Within r²SCAN, PdCaBaSi3 (space group Fmmm) is found to have a Ba 5p orbital occupancy per atom of 6.0, a centroid of the occupied Ba 5p PDOS (E<sub>F</sub> = 0) of -13.19 eV, a Pd 4d orbital occupancy per atom of 9.5, a centroid of the occupied Pd 4d PDOS (E<sub>F</sub> = 0) of -3.09 eV, a Si 3p orbital occupancy per atom of 3.3 and a centroid of the occupied Si 3p PDOS (E<sub>F</sub> = 0) of -2.75 eV.

La<sub>4</sub>Rh<sub>3</sub>/InGaP<sub>2</sub>(001) was studied in r²SCAN, where its specific interfacial energy equals -1.38 J/m².

Within r2SCAN+rVV10, amorphous SiC:H (13 at.% Si, 61 at.% C and 26 at.% H, ρ = 2.072 g/cm³) (remark: a learned potential made the glass) is found to have a harmonic phonon specific heat at 100 K of 0.208 kJ/(kg K), a harmonic phonon specific heat at 150 K of 0.379 kJ/(kg K), a harmonic phonon specific heat at 200 K of 0.549 kJ/(kg K), a harmonic phonon specific heat at 250 K of 0.713 kJ/(kg K), a harmonic phonon specific heat at 300 K of 0.866 kJ/(kg K) and a harmonic phonon specific heat at 400 K of 1.13 kJ/(kg K).

DyPdAs (space group Pnma, no. 62) was studied in r²SCAN, where its stiffness coefficient c<sub>44</sub> equals 59.3 GPa, its stiffness coefficient c<sub>55</sub> equals 49.8 GPa and its stiffness coefficient c<sub>66</sub> equals 67.8 GPa.

Ba<sub>4</sub>SrBr<sub>10</sub> (space group I4/m, no. 87) was studied in HSE, where its calculated E<sub>gap</sub> equals 5.68 eV.

TaZn<sub>3</sub> (space group P-6m2, no. 187) was studied in GGA-PBEsol, where its average DOS within approximately ±0.2 eV of the Fermi level equals 0.530 states/eV per atom, its Fermi-surface average of v<sub>F</sub> equals 5.239 10⁵ m/s, its G<sub>Hill</sub> equals 39.23 GPa, its isotropic Young's modulus in the Voigt–Reuss–Hill (VRH) scheme equals 106.2 GPa, its stiffness matrix element C11 equals 162.0 GPa and its stiffness matrix element C12 equals 126.6 GPa.

Within r2SCAN + SOC, p-type transport in VBO<sub>4</sub> (space group I-4, no. 82) is found to have a Seebeck coefficient at 900 K and a carrier concentration of 1e+18 cm⁻³ of 888 μV K⁻¹, a Seebeck coefficient at 900 K and a carrier concentration of 1e+19 cm⁻³ of 690 μV K⁻¹, a Seebeck coefficient at 900 K and a carrier concentration of 1e+20 cm⁻³ of 491 μV K⁻¹ and a Seebeck coefficient at 900 K and a carrier concentration of 1e+21 cm⁻³ of 293 μV K⁻¹.

Within r2SCAN+U and HSE06, SrFeRuO<sub>6</sub> (space group P312, no. 149) (remark: signs depend on the cell's orientation) is found to have a piezoelectric stress constant (e<sub>14</sub>) of -0.13 C/m2 and a piezoelectric stress constant (e<sub>22</sub>) of 0.10 C/m2.

Within r2SCAN+rVV10, tetragonal AgInSe<sub>2</sub> is found to have a 1D u<sub>rms</sub>(Ag) at 0 K of 0.059 angstrom, a 1D u<sub>rms</sub>(In) at 0 K of 0.044 angstrom and a 1D u<sub>rms</sub>(Se) at 0 K of 0.048 angstrom.

Gallium dissolved at low concentration in NiPdSi<sub>2</sub> (space group P2<sub>1</sub>/m, no. 11) was studied in r²SCAN, where its E<sub>sol</sub>(Ga) equals -0.22 eV, its gallium solution energy E<sub>sol</sub> at saturation equals 0.11 eV, its ΔV per Ga atom equals 1.6 Å³ and its excess of the dissolution enthalpy at saturation over its element-referenced value equals 0.33 eV.

Within HSE, TiMnNiAl (space group F-43m) is found to have a calculated E<sub>gap</sub> of 0.49 eV.

Within HSEsol, Ti2Ni4InGa (space group P4/mmm) (remark: doubtful: it relaxed to a cell whose proportions differ from the given one's by over 8%) is found to have a volume of 13.0 Å³ per atom.

I4/mmm In(101) on I4/mcm Nb5Ge3(101) was studied in r2SCAN+rVV10, where its separation work equals 2.37 J/m², its shortest interatomic distance across the interface equals 2.82 angstrom and its Φ(film) − Φ(substrate) equals 0.213 eV.

Within GGA-PBEsol, Sn7C (space group Pm) (remark: without LO-TO splitting) is found to have an ω<sub>max</sub>(Γ) of 523 cm^-1.

Within r²SCAN, Zr<sub>4</sub>ON<sub>3</sub> (space group Cmmm, no. 65) is found to have a calculated E<sub>gap</sub> of 0.00 eV.

Y<sub>2</sub>NiAl<sub>4</sub>Si<sub>2</sub> (space group I4/mmm, no. 139) was studied in GGA-PBEsol, where its a equals 4.075 angstrom, its lattice constant c equals 19.09 angstrom, its ρ equals 4.197 g/cc and its mean NN distance equals 2.588 angstrom.